Calculated properties

At the PET-OMat-S (machine-learned potential) level, Cs₂O (space group No. 166) shows a volume of the conventional unit cell (hexagonal axes, Z = 3) of 352.4 Å³. At the r²SCAN level, V₄La₁₁O₂₆ (space group No. 2) shows a cell volume (Z = 1) of 657.2 Å³. According to PET-OMat-S (machine-learned potential), GaNiCoTa (space group No. 111) has a conventional cell volume (Z = 4) of 212.1 Å³ and a volume per atom of 13.26 Å³. At the r2SCAN+rVV10 level, HfPtS3Se (space group Cm) shows a unit cell volume (Z = 2) of 261.3 Å³ and a volume per atom of 21.77 Å³. At the r2SCAN+rVV10 level, BiPbTe₄ (space group No. 10) shows a conventional cell volume (6 atoms) of 202.4 Å³. According to HSE, Zn₆Pd₃Ta₂Zr (space group No. 44) has a volume of the unit cell of 372.7 Å³, a number of formula units Z of 2 and a volume per atom of 15.53 Å³. At the DFT-LDA level, Pd (space group No. 225) shows a cell volume of 56.78 Å³ and a number of atoms in the cell of 4. At the r2SCAN+rVV10 level, C₉H₁₄N₂O₂S (space group No. 2) shows a conventional cell volume of 496.2 Å³ and a number of formula units Z of 2. According to DFT-LDA, Al₄CuRh (space group No. 123) has a volume of the unit cell (Z = 1) of 96.70 Å³. According to PBE+D3(BJ), 1T-PtSe₂ (space group No. 164) has a volume of the unit cell (3 atoms) of 59.35 Å³. According to r²SCAN, monoclinic ScOF (space group No. 14) has a unit cell volume of 137.2 Å³, a number of formula units Z of 4 and a volume per atom of 11.43 Å³. At the PBE+U level, CdMg₃ (space group No. 221) shows a unit cell volume of 88.54 Å³ and a number of formula units Z of 1. At the Stillinger-Weber (force field) level, Zn₂CdS₃ (space group No. 156) shows a volume of the unit cell of 128.1 Å³ and a number of formula units Z of 1. At the GGA-PBEsol level, cubic SrSnO3 (space group Pm-3m) shows a cell volume of 68.14 Å³ and a number of atoms in the cell of 5. At the PET-MAD-S 1.6+D3(BJ) (machine-learned potential) level, Mg₃Pb₄Se₂Te₅ (space group No. 160) shows a unit-cell volume (hexagonal axes) of 1583 Å³, a number of atoms in the cell of 42 and a volume per atom of 37.68 Å³. According to MACE-MPA-0 (machine-learned potential), Al₃Pd₄MgCa₂ (space group No. 115) has a unit cell volume (Z = 1) of 196.8 Å³.